Computed values

Task: estimate the GGA-PBE result for NiAs-type NbS (space group P63/mmc).
Answer: unit cell volume (4 atoms) 64.06 Å³

Task: estimate the GGA-PBE result for ScCl3 (space group R-3).
Answer: unit cell volume (hexagonal axes) 744.0 Å³, number of atoms in the cell 24 and volume per atom 31.00 Å³

Q: What does MACE-MPA-0 (machine-learned potential) give for tetragonal CoNbHfSi₂ (space group I4̄m2)?
A: The unit cell volume is 155.7 Å³ and the number of atoms in the cell is 10.

Task: estimate the PET-MAD-S 1.6 (machine-learned potential) result for trigonal Zn₃Au₂ (space group P3̄m1).
Answer: unit cell volume (5 atoms) 86.69 Å³